Calculated properties

- BaCe2O6Sr [No. 11]: r2SCAN unit cell volume 331.6 Å³, number of formula units Z 2, volume per atom 16.58 Å³
- HfIn3Li2 [No. 123]: r²SCAN+SOC unit cell volume (Z = 1) 116.9 Å³